Computed values

r2SCAN meta-GGA gives Ba3Al12S20 in Pmn21 a total magnetic moment of 0.00 μB per formula unit.
r2SCAN+rVV10 predicts that Ge₂WSe₇ in C2/m, no. 12 has a total spin moment per formula unit of 0.00 μB.
r2SCAN meta-GGA predicts that MnAlSi62 in R3m has a total spin moment of 0.00 μB/formula unit.
r2SCAN+rVV10 predicts that the Co-Ni-Cu compound Co₅NiCu in R3m, no. 160 (remark: another spin order may be lower) has a total magnetic moment of 9.86 μB per formula unit.
r2SCAN+U predicts that Bi2FeInO6 in P21/c has a net magnetic moment of 0.00 μB per formula unit.
r2SCAN meta-GGA gives hafnium dioxide in Pa3̄, no. 205 a magnetic moment of 0.00 μB per formula unit.
DFT (PBEsol) gives the V-Fe-Co-Ga compound VFeCoGa in P4₂22, no. 93 (remark: another spin order may be lower) a magnetic moment of 0.97 μB per formula unit.
r2SCAN+rVV10 predicts that the thallium titanium oxide Tl₂Ti₄O₉ in C2/m, no. 12 has a net magnetic moment of 0.00 μB/formula unit.
r2SCAN meta-GGA gives the Mn-Ni-Pd compound MnNi₂Pd in P4/mmm, no. 123 a net magnetic moment of 5.5 μB per formula unit.
AM05 gives the barium copper oxide BaCu₃O₄ in Cmmm, no. 65 (remark: doubtful) a magnetic moment of 0.00 μB/formula unit.
r2SCAN meta-GGA predicts that the Dy-Ir-Ni compound Dy₂IrNi in Fm3̄m, no. 225 (remark: another spin order may be lower) has a magnetic moment of 9.76 μB per formula unit.
r2SCAN meta-GGA predicts that the cesium thallium selenide CsTl₃Se₂ in C2/m, no. 12 has a total spin moment of 0.00 μB/formula unit.
r2SCAN meta-GGA gives the Rh-Ir-Pt compound Rh₂IrPt₉ in P4/mmm, no. 123 a total magnetic moment of 1.75 μB per formula unit.
r2SCANh gives cubic BZO in Pm3̄m, no. 221 a total magnetic moment per formula unit of 0.00 Bohr magnetons.
r2SCAN meta-GGA gives the lanthanum nickel germanide LaNi₆Ge₄ in P6̄m2, no. 187 a total spin moment of 0.00 μB/formula unit.
r2SCAN+rVV10 gives the Sc-Cu-Zn compound Sc₂CuZn in Fm3̄m, no. 225 a magnetic moment of 0.00 μB per formula unit.